Computed values

formula; symmetry; functional; powder SHG coefficient [pm/V]; d_max for E(2ω) ∥ E(ω) [pm/V]; Miller coefficient [pm/V]
CuGaSnSe4; I-4; r2SCAN; 89.1; 122; 0.162
LaGaSe2; Cm; r2SCAN; 37.0; 54.5; 0.032
TmAgTe2; P-421m; r2SCAN; 2.75; 3.76; 0.004
chalcopyrite InGaP2; I-42d; r2SCAN; 49.9; 68.2; 0.078
wurtzite-derived Mg2SbN3; -; r2SCAN; 2.84; 4.81; 0.045
CuBSeS; Cc; r2SCAN; 10.1; 18.5; 0.025
Cu2MgSiS4; Pmn21; r2SCAN; 2.70; 4.44; 0.021
CsAlSiO4; Pna21; r2SCAN; 0.19; 0.30; 0.056